First-principles data

At the DFT (r2SCAN) level, TaCo3B2 (P6/mmm) shows an interband ε2 (0.5 eV) of 48, an interband ε2 (0.75 eV) of 45, an interband ε2 (1 eV) of 27, an interband ε2 (1.25 eV) of 29, an interband ε2 (1.5 eV) of 36 and an interband ε2 (2 eV) of 21.
According to DFT (r2SCAN), SnTi4C2Sb (P-6m2, #187) has a quadrupole coupling size (Sb) of 337 MHz and a highest NQR line (Sb) of 101 MHz.
At the r2SCAN+rVV10 level, C20H24N2O6 (P-1) shows an energy above hull of 149 meV/atom, a cohesive energy of 4.87 eV/atom and a density of 1.46 g/cm³.
According to r2SCAN+SOC, CrAcPoO6 (P-31c, #163) has an orbital moments (spins along [0.07 0 1], Cr) of -0.030 μB and an orbital moments (spins along [120], Cr) of -0.034 μB.
At the hybrid DFT (HSE06) level, ReCs2ClF5 (I4mm, #107) shows a calculated band gap of 3.90 eV.
At the HSE06+SOC level, ZnS0.1875Se0.25Te0.5625/Zn0.0625Cd0.9375S0.625Se0.375 on InP(001) shows an electron barrier from the first layer into the second of -0.972 eV, a hole barrier from the first layer into the second of 0.838 eV, a calculated first layer's gap of 1.916 eV and a calculated second layer's gap of 1.782 eV.
According to DD-RSH-CAM, double perovskite YLiRb2Br6 has a calculated smallest direct gap of 6.901 eV.
At the hybrid DFT (HSE06) level, interstitial O in PbUO4 (Pbcm) (remark: further charges may be stable) shows a transition level above valence band (0/-2) of 1.88 eV and a transition level below conduction band (0/-2) of 1.26 eV.
According to PET-OMAD-S (machine-learned potential), SnSi5 (I-4m2) (+3% uniaxial strain along [001]) has a volume of 22.3 Å³ per atom.
At the DFT (r2SCAN) level, Ti_Al-Zr_Al in aluminum nitride (AlN) shows a transition level above valence band (+2/+1) of 2.42 eV, a transition level above valence band (+1/0) of 3.41 eV, a transition level above valence band (0/-1) of 4.14 eV and a transition level above valence band (-1/-2) of 4.94 eV.
At the DFT (r2SCAN) level, Pt3Na4O8 (R-3m, #166) shows a nearest neighbours (Pt–O) of 2.03 Å and a nearest neighbours (Na–O) of 2.24 Å.
At the hybrid DFT (HSE06) level, MgBa2C6O6N6 (R-3, #148) shows a calculated band gap of 5.70 eV.
At the HSE06+SOC level, holes in LiScS2 (R-3m) shows a highest power factor over relaxation time (300 K) of 16 ×10¹⁰ W/(m K² s), a highest power factor over relaxation time (600 K) of 44 ×10¹⁰ W/(m K² s) and a highest power factor over relaxation time (900 K) of 71 ×10¹⁰ W/(m K² s).
According to rev-vdW-DF2, the (10-10) surface of Mg3Pd4Al2 (P-3m1) (11.3 Å film) (remark: doubtful: it includes the strain energy of another functional's geometry) has a surface energy of 1.41 J/m².
According to r2SCAN+D3(BJ), a nanosheet of TaHfSe2Te2 (Cm, #8) (2 ML) has a calculated band gap of 0.00 eV.
At the DFT (PBEsol) level, Nb2IrCo (R-3m) shows a density of 11.99 g/cm³, a lattice constant a of 4.395 Å, a lattice constant c of 21.70 Å and a mean distance from the Nb site to its 8 nearest neighbours of 2.698 Å.
According to r2SCAN shifted to the HSE06 gap, Mn2Ca2O2SeS (Cm, #8) has a refractive index at 589 nm (at 35° from c) of 2.21, a refractive index at 589 nm (at 35° from a) of 2.25 and a refractive index at 589 nm (along b) of 2.36.
At the hybrid DFT (HSE06) level, TlFr2SbBr6 (Fm-3m, #225) shows a calculated least direct gap of 1.33 eV, a calculated band gap with spin-orbit coupling of 0.70 eV and a calculated least direct gap with spin-orbit coupling of 0.70 eV.
At the DFT (r2SCAN) level, tungsten digermanide (WGe2) (Pnma, #62) shows a compliances at 0 K (S11) of 3.65 1/TPa, a compliances at 0 K (S22) of 3.78 1/TPa, a compliances at 0 K (S33) of 2.85 1/TPa, a compliances at 0 K (S12) of -0.96 1/TPa, a compliances at 0 K (S13) of -0.61 1/TPa and a compliances at 0 K (S23) of -0.80 1/TPa.
At the r2SCAN+rVV10 level, amorphous Si28C55H17 (at.%, 1.859 g/cc) (remark: a learned potential made the glass) shows a Young's modulus of 110 GPa, a mean bond length of 1.807 Å, a formation energy of 0.338 eV/atom and a pressure of -3.4 GPa.
According to DFT (r2SCAN), cesium fluorosulfate (CsSO3F) (P21/c, #14) has a rms displacement at 298 K (O, a) of 0.205 Å, a rms displacement at 298 K (O, b) of 0.210 Å, a rms displacement at 298 K (O, c) of 0.212 Å, a rms displacement at 298 K (F, a) of 0.247 Å, a rms displacement at 298 K (F, b) of 0.223 Å and a rms displacement at 298 K (F, c) of 0.280 Å.
At the DFT (r2SCAN) level, In3FeCu4Te8 (P-4, #81) shows an energy of formation of -0.29 eV per atom.
According to DFT (PBEsol), AlLi2BSe4 (I-4, #82) has a volume of 20.2 Å³ per atom.
At the HSE06+D3(BJ) level, C2H2N2S2 (Pbca, #61) (3 GPa) shows a lowest optical phonon at the zone centre (negative if imaginary) of 39.88 cm⁻¹.